At the r2SCAN+rVV10 level, ZrSb₄O₈ (P-4b2, tetragonal) shows a unit cell volume (26 atoms) of 441.0 Å³.
At the DFT (r2SCAN) level, CeCl₂F₆ (Cm, monoclinic) shows a unit-cell volume of 306.9 Å³ and a number of atoms in the cell of 18.
According to HSE12s, VSi (P2₁3, cubic) has a volume of the unit cell of 102.1 Å³ and a number of formula units Z of 4.
According to MACE-MPA-0 (machine-learned potential), Mo₃WN₄ (P-6m2, hexagonal) has a volume of the unit cell of 79.51 Å³ and a number of formula units Z of 1.
At the rev-vdW-DF2 level, SnCuAu₂ (P-6m2, hexagonal) shows a unit cell volume (4 atoms) of 80.00 Å³.
At the hybrid DFT (HSE06) level, ZnPb₄S₅ (R-3m, rhombohedral) shows a unit cell volume (hexagonal axes, Z = 3) of 727.6 Å³.
At the DFT (r2SCAN) level, Ir₂MnHf (Fm-3m, cubic) shows a cell volume (16 atoms) of 253.8 Å³.
At the DFT (r2SCAN) level, Ba2OsAlS6 (Fm-3m) shows a conventional cell volume of 862.5 Å³ and a number of formula units Z of 4.